DFT results

r2SCAN gives holmium oxysulfide [#164] a bulk modulus B_0 of 134 GPa.
r2SCAN shifted to the HSE06 gap gives Ra2ScTaO6 [#225] a static index of refraction (electronic only) of 2.08, an electronic dielectric constant of 4.33, a n(589 nm) of 2.13, an Abbe number V_d of 34, an energy at which direct absorption first reaches 1 per micrometre of 4.78 eV and a calculated absorption onset energy minus bandgap of 0.09 eV.
r2SCAN predicts that Sn on Ge's site next to interstitial O in zinc-blende SiGe [F-43m] (an ordered alloy) (remark: Sn_Ge–O_i(0) can rearrange into a lower defect; Sn_Ge(0) can rearrange into a lower defect) has a complex binding energy (> 0 is attractive) for Sn_Ge⁰ + O_i⁰ → (Sn_Ge–O_i)⁰ of -0.09 eV.
LDA gives LuSi [Cmcm] (on the lattice of HfSi) (remark: doubtful) a Fermi velocity averaged over the Fermi surface of 4.049 10⁵ m/s.
r2SCAN gives Ba4SrPa3O12 [#229] a Ba 5p orbital occupancy per atom of 5.9, an occupied Ba 5p band center relative to the Fermi level of -15.77 eV, a Pa 6d orbital occupancy per atom of 1.7, an occupied Pa 6d band center relative to the Fermi level of -6.58 eV, a Pa 5f orbital occupancy per atom of 1.8 and an occupied Pa 5f band center relative to the Fermi level of -4.27 eV.
HSE06 predicts that InV3O9 [#11] has a calculated smallest direct band-gap energy E_g,dir of 2.02 eV, a crystallographic density D_x of 5.11 g/cm³ and an energy above the convex hull of competing phases of 214 meV/atom.
r2SCAN predicts that SrPtAl6 [#123] has an elastic constant C11 of 157 GPa, an elastic constant C12 of 30.8 GPa, an elastic constant C13 of 57.3 GPa, an elastic constant C33 of 142 GPa, an elastic constant C44 of 51.1 GPa and an elastic constant C66 of 39.3 GPa.
r2SCAN+U predicts that K2Li3FeO4 [#14] has a K 3p orbital occupancy per atom of 5.9, an occupied K 3p band centre relative to the VBM of -12.97 eV, a Fe 3d orbital occupancy per atom of 5.8, an occupied Fe 3d band centre relative to the VBM of -4.71 eV, an O 2p orbital occupancy per atom of 5.3 and an occupied O 2p band centre relative to the VBM of -1.80 eV.